When ScIn3AlN5 (R3m) is calculated with PBEsol, the lowest zone-center optical phonon frequency (negative if imaginary) is 53.84 cm-1.
When V2Cr3Si (P3m1) is calculated with r2SCAN, the volumetric mass density is 6.24 g/cm3, the E_hull (compound itself excluded from the hull) is 115 meV/atom, the atomisation energy per atom is 4.26 eV atom⁻¹ and the DOS at EF is 0.82 per eV per atom.
We ran r2SCAN on Ti2Mo (I4/mmm) and found that its average interband ε₂ between 800 and 2500 nm is 42.
When HfNTe (Pmmn, #59) is calculated with r²SCAN+rVV10, the reflectance dip wavelength is 450 nm and the reflectivity at the dip wavelength is 16 %.
When BaSrSi (Pnma) is calculated with r²SCAN shifted to the HSE06 gap, the calculated absorption onset energy minus bandgap is 0.01 eV, the energy at which direct absorption first reaches 10 per micrometre is 1.35 eV, the absorption coefficient at 589 nm from direct transitions is 55 per μm and the ideal solar cell efficiency for a 0.5 μm thick absorber with direct absorption only is 29.2 %.
When BiSbTeSe2 (R3m) is calculated with r²SCAN+rVV10, the lowest optical phonon frequency is 40 cm-1 and the top of the phonon spectrum at Γ with the LO–TO correction applied is 186 cm-1.
We ran r²SCAN+rVV10 on a neutral Ag vacancy (V(Ag)) in Ag2CuGeSe4 (I-42m, #121) and found that its total magnetic moment change ΔM upon vacancy formation is 0.00 μB.
We ran r²SCAN+rVV10 on CsK2OsBr8 (P2/m, #10) and found that its avg. Bader charge (Cs) is 0.86 e, its avg. Bader charge (K) is 0.85 e, its avg. Bader charge (Os) is 1.14 e and its avg. Bader charge (Br) is -0.46 e.
When Cu2CdSiTe2S2 (Fmm2, #42) is calculated with r²SCAN with HSE06 band edges, the p-type limit of EF − EV is -0.24 eV and the n-type doping limit below the CBM is 0.65 eV.
We ran PBEsol on YPdZn4 (R3m, #160) (remark: without LO-TO splitting) and found that its highest optical phonon frequency at Γ is 278 cm-1.
We ran r²SCAN+rVV10 on P6/mmm YGa2(10-11) on P4/mmm MnAl(201) and found that its interfacial work of separation is 2.31 J m-2, its shortest interfacial contact distance is 2.50 Å and its contact potential difference is -0.11 eV.
We ran r2SCAN on Ac2MnSbS6 (P21/c, #14) and found that its NN Mn–S separation is 2.46 Å, its NN Sb–S separation is 2.60 Å and its NN Ac–S separation is 3.00 Å.